Simulation summary

compound & space group & functional & result \\
\hline
GaCsSe$_2$ & C2/c & r2SCAN meta-GGA & unit cell volume 559.7 Å³; number of atoms in the cell 16; volume per atom 34.98 Å³ \\
KBH$_4$ & P4$_2$/nmc & revTPSS & volume of the unit cell 147.1 Å³; number of atoms in the cell 12 \\
PtSn$_2$Se$_6$ & C2/m & rev-vdW-DF2 & unit cell volume 437.8 Å³; number of atoms in the cell 18 \\
In$_4$P$_3$As & Amm2 & GFN1-xTB (tight binding) & unit cell volume 430.6 Å³; number of formula units Z 2 \\
NiRu & Pmmn & r2SCAN+SOC & cell volume V (Z = 2) 48.37 Å³; volume per atom 12.09 Å³ \\
In$_2$Te$_3$ & Imm2 & HSEsol & cell volume 352.1 Å³; number of formula units Z 2 \\
AlLiGe$_2$As$_4$ & I-4 & r2SCAN+rVV10 & unit cell volume 359.4 Å³; number of atoms in the cell 16 \\
Al$_3$BP$_4$ & R3m & PBE0 & unit-cell volume (hexagonal axes) 436.9 Å³; number of atoms in the cell 24 \\
Re$_3$U$_2$Si & P6$_3$/mmc & r2SCAN meta-GGA & unit cell volume 208.8 Å³; number of atoms in the cell 12; volume per atom 17.40 Å³ \\
Al$_4$CdP$_4$S & R3m & PET-OMat-S (machine-learned potential) & unit cell volume (hexagonal axes, Z = 3) 651.0 Å³ \\
K$_2$TeAt$_6$ & I4/m & r2SCAN meta-GGA & unit cell volume 834.9 Å³; number of atoms in the cell 18 \\
Pt$_2$LaSr & P4/mmm & r2SCAN meta-GGA & unit-cell volume (Z = 1) 98.76 Å³ \\